DFT results

HIrSSe in P3m1, #156 / r2SCAN+rVV10 / calculated energy gap 1.59 eV
CrSCl in Pmmn / r2SCAN+rVV10 / calculated energy gap 1.00 eV
Ga₄Mn₅Zn in P4/mmm, #123 / PBEsol+DMFT at 600 K with a fixed double counting / magnetic-ion contribution to the states at the poorer edge of the DMFT gap (0 if there is no gap or a wide band sets it) 0.00 %
ordered Sn₀.₃Ge₀.₁Si₀.₆ in R3m, #160 / DFT (r2SCAN) / volume 24.5 Å3/atom
MnO₁₂V₅ in C2, #5, (110) face, outermost layer O, subsurface V / DFT (r2SCAN) / work function 4.84 eV
Al4SnSe7 in Pc, Sb on Sn's site / hybrid DFT (HSE06) / (1−/1+) CTL above the VBM 1.96 eV / (1−/1+) CTL below the CBM 1.25 eV / (3−/1−) CTL above the VBM 2.79 eV / (3−/1−) CTL below the CBM 0.42 eV
Ni2In-type Rb₂S / r2SCAN+rVV10 shifted to the HSE06 gap / direct absorption onset at α = 1 μm⁻¹ 3.54 eV / calculated excess of the optical onset over the energy gap 0.43 eV / direct absorption onset at α = 10 μm⁻¹ 4.39 eV / α_dir(589 nm) 0.00 per μm / maximum theoretical PV efficiency for a 0.5-micrometer-thick absorber (direct absorption only) 1.9 %
C₂SSnZr₄ in P6̄m2, #187 / DFT (r2SCAN) / heat of formation -1.22 eV/atom